Computed values

[r²SCAN] Co₂AlSi₂ [P3̄m1, trigonal]: unit-cell volume = 60.17 Å³, number of formula units Z = 1
[PBE] NiAs-type PtSb [P6₃/mmc, hexagonal]: unit-cell volume = 85.67 Å³, number of atoms in the cell = 4
[HSE06] In₃(PO₄)₂ [I4̄3d, cubic]: cell volume V = 1409 Å³, number of atoms in the cell = 104, volume per atom = 13.55 Å³
[PET-MAD-S 1.6 (machine-learned potential)] FrPbCO₃F [P6̄m2, hexagonal]: unit cell volume (7 atoms) = 131.1 Å³
[r²SCAN] Ta₃TiC₂Sn₂ [P3m1, trigonal]: unit-cell volume (8 atoms) = 123.9 Å³, volume per atom = 15.49 Å³
[r2SCAN+D4] Li₄Cu₂Te₃ [P3̄m1, trigonal]: unit cell volume = 187.7 Å³, number of formula units Z = 1
[r2SCAN+rVV10] La₂Mg₉Sb₈ [C2, monoclinic]: conventional cell volume (38 atoms) = 1125 Å³, volume per atom = 29.60 Å³
[r2SCAN+rVV10] TiMoSe2Te2 [P3m1]: unit-cell volume = 288.7 Å³, number of atoms in the cell = 12, volume per atom = 24.06 Å³